First-principles data

| formula | symmetry | functional | result |
|---|---|---|---|
| Au₂Te₃Se | P1̄, #2 | r²SCAN+rVV10 | electrons per atom (filled shells, Au 5d) 9.5; band centre from the Fermi level (filled shells, Au 5d) -4.97 eV; electrons per atom (filled shells, Te 5s) 1.9; band centre from the Fermi level (filled shells, Te 5s) -11.75 eV; electrons per atom (filled shells, Te 5p) 4.1; band centre from the Fermi level (filled shells, Te 5p) -3.65 eV |
| Zr₂Pt₂In | P4/mbm, #127 | r²SCAN | electrons per atom (filled shells, In 5p) 2.4; band centre from the Fermi level (filled shells, In 5p) -3.01 eV |
| C₁₂H₈Br₂CoN₄ | Pnnm, #58 | r²SCAN+rVV10 | electrons per atom (filled shells, H 1s) 0.7; band centre from the valence band top (filled shells, H 1s) -6.70 eV; electrons per atom (filled shells, Br 4p) 5.6; band centre from the valence band top (filled shells, Br 4p) -1.98 eV |
| PbIn₂ThBr₈ | P2/m, #10 | r²SCAN+rVV10 | electrons per atom (filled shells, Th 6d) 2.1; electrons per atom (filled shells, Th 5f) 0.6; band centre from the valence band top (filled shells, Th 5f) -2.35 eV; electrons per atom (filled shells, Br 4p) 5.3; band centre from the valence band top (filled shells, Br 4p) -2.64 eV |